BaAgInP₂ (C2/m) was studied in HSE06, where its volume of the conventional unit cell equals 532.5 Å³, its number of formula units Z equals 4 and its volume per atom equals 26.63 Å³. tolovkite (IrSbS) was studied in r²SCAN+rVV10, where its conventional cell volume (12 atoms) equals 222.2 Å³ and its volume per atom equals 18.52 Å³. CdAl (R3̄m) was studied in PET-MAD-S 1.6 (machine-learned potential), where its cell volume (hexagonal axes) equals 113.6 Å³ and its number of atoms in the cell equals 6. Sc2Zr2N3 (C2/m) was studied in PBEsol, where its cell volume (14 atoms) equals 185.2 Å³ and its volume per atom equals 13.23 Å³. Within PBEsol, Nb₃V₃Pt₂ (R32) is found to have a volume of the unit cell (hexagonal axes, Z = 3) of 365.4 Å³. ordered K₀.₅Na₀.₂₅Li₀.₂₅CuSe (C2/m) was studied in MACE-MPA-0 (machine-learned potential), where its unit-cell volume equals 526.4 Å³ and its number of atoms in the cell equals 24. LaTeF (R3̄m) was studied in SevenNet-0 (machine-learned potential), where its volume of the conventional unit cell (hexagonal axes) equals 512.5 Å³ and its number of atoms in the cell equals 18. Ag₂ZnSiSe₄ (Pc) was studied in r²SCAN+rVV10, where its unit cell volume equals 380.6 Å³ and its number of formula units Z equals 2. Within rev-vdW-DF2, ScTaSb₂Cl₂ (P2/m) is found to have a volume of the conventional unit cell (6 atoms) of 146.1 Å³. Within SevenNet-0+D3(BJ) (machine-learned potential), KLiTa2O6 (R3) is found to have a unit cell volume (hexagonal axes) of 370.0 Å³, a number of formula units Z of 3 and a volume per atom of 12.33 Å³. SrAg2Si2 (Fmmm) was studied in MACE-MPA-0 (machine-learned potential), where its conventional cell volume (Z = 4) equals 417.0 Å³ and its volume per atom equals 20.85 Å³. Within LDA, GeTeSe (P3m1) is found to have a cell volume of 70.16 Å³ and a number of formula units Z of 1.